When SrZrN2 (No. 122) is calculated with DFT-HSE06, the volume of the conventional unit cell (Z = 4) is 285.3 Å³.

When SrGa3 (No. 63) is calculated with r2SCAN+rVV10, the volume of the conventional unit cell (16 atoms) is 354.6 Å³.

We ran DFT-r2SCAN on GaAlP2 (I-42d) and found that its volume of the conventional unit cell is 326.1 Å³, its number of formula units Z is 4 and its volume per atom is 20.38 Å³.

We ran DFT-r2SCAN on CdAg3 (No. 63) and found that its volume of the conventional unit cell is 288.1 Å³ and its number of atoms in the cell is 16.

We ran DFT-r2SCAN on InAl3B2As6 (P3m1) and found that its volume of the conventional unit cell is 247.5 Å³ and its number of atoms in the cell is 12.

When SnGeSi (No. 2) is calculated with DFT-HSE06, the volume of the conventional unit cell (6 atoms) is 152.5 Å³.

We ran HSE06+D3(BJ) on Hf2ZrS4Te2 (No. 156) and found that its volume of the conventional unit cell (Z = 1) is 211.3 Å³ and its volume per atom is 23.47 Å³.

When SrCr3Mn4O12 (No. 204) is calculated with PBE+U, the volume of the conventional unit cell is 427.2 Å³ and the number of atoms in the cell is 40.

When SrZrW2N6 (No. 15) is calculated with DFT-HSE06, the volume of the conventional unit cell (Z = 4) is 585.6 Å³.

When Mn4FeCo2 (No. 129) is calculated with DFT-r2SCAN, the volume of the conventional unit cell (Z = 2) is 174.7 Å³.

We ran PET-OMAD-S (machine-learned potential) on MoRh5 (No. 189) and found that its volume of the conventional unit cell is 81.95 Å³ and its number of formula units Z is 1.

We ran SevenNet-0 (machine-learned potential) on HgZnTe2 (No. 8) and found that its volume of the conventional unit cell is 527.0 Å³ and its number of formula units Z is 4.

When Fe4Co (No. 139) is calculated with DFT-PBE, the volume of the conventional unit cell (Z = 2) is 115.6 Å³.

When layered hexagonal MgMoN2 is calculated with SevenNet-0 (machine-learned potential), the volume of the conventional unit cell (Z = 2) is 78.94 Å³.

We ran r2SCAN+U on NiCrV4O12 (No. 1) and found that its volume of the conventional unit cell (18 atoms) is 234.2 Å³.

When LiRuF6 (No. 149) is calculated with DFT-HSE06, the volume of the conventional unit cell is 98.91 Å³ and the number of atoms in the cell is 8.

When zinc-blende AlSb is calculated with PET-OMAD-S (machine-learned potential), the volume of the conventional unit cell is 233.2 Å³ and the number of formula units Z is 4.

We ran DFT-PBEsol on Sn3Ge5 (P-43m) and found that its volume of the conventional unit cell (8 atoms) is 219.0 Å³.

We ran PBE0 on Sr2SF2 (No. 164) and found that its volume of the conventional unit cell (5 atoms) is 103.6 Å³.

We ran DFT-r2SCAN on MoTaW4 (No. 65) and found that its volume of the conventional unit cell (12 atoms) is 193.7 Å³.

We ran SevenNet-0 (machine-learned potential) on Na2HgO2 (No. 139) and found that its volume of the conventional unit cell is 162.3 Å³ and its number of atoms in the cell is 10.

When NiTlSe (No. 12) is calculated with DFT-r2SCAN, the volume of the conventional unit cell is 269.5 Å³ and the number of formula units Z is 4.

We ran r2SCAN+U+rVV10 on BiCrGeO5 (Pbam) and found that its volume of the conventional unit cell (Z = 4) is 370.2 Å³.

When ordered Sc0.5In0.25Ga0.25N (No. 10) is calculated with PET-OMat-S (machine-learned potential), the volume of the conventional unit cell (8 atoms) is 92.05 Å³.